Computed values

PBEsol predicts that monoclinic CaHfK2Se4 in P2/m has a cell volume of 215.9 Å³, a number of formula units Z of 1 and a volume per atom of 26.98 Å³. r2SCAN+D3(BJ) predicts that C10H6Al2F4N4 in C2/m has a unit cell volume of 603.3 Å³ and a number of atoms in the cell of 52. r2SCAN predicts that tetragonal AsPTe2Th2 in P-4m2 has a cell volume of 162.9 Å³ and a number of atoms in the cell of 6. r2SCAN+D3(BJ)-ATM gives RbSc2Br7 in Cmmm a volume of the unit cell (20 atoms) of 627.0 Å³. r2SCAN+rVV10 predicts that monoclinic BSSe2Tl3 in P21/m has a unit-cell volume of 370.2 Å³, a number of formula units Z of 2 and a volume per atom of 26.44 Å³. LDA predicts that cubic Al4CaMg in F-43m has a unit cell volume of 462.5 Å³ and a number of formula units Z of 4. HSE06 gives tetragonal strontium tungstate in I41/amd a unit cell volume (Z = 4) of 409.2 Å³. r2SCAN gives monoclinic Au3Pd4Sc2 in C2/m a cell volume V of 298.8 Å³ and a number of formula units Z of 2. LDA gives rhombohedral Ba3O8Ta2 in R-3m a volume of the unit cell (hexagonal axes, Z = 3) of 636.8 Å³. HISS predicts that cubic Ge2Si in Fm-3m has a unit cell volume of 229.4 Å³, a number of atoms in the cell of 12 and a volume per atom of 19.11 Å³. r2SCAN+rVV10 gives orthorhombic NaO3RbTi in Cmcm a cell volume (Z = 4) of 351.4 Å³ and a volume per atom of 14.64 Å³. r2SCAN+SOC gives SrLuCuSe3 in Cmcm a unit cell volume (24 atoms) of 569.8 Å³ and a volume per atom of 23.74 Å³.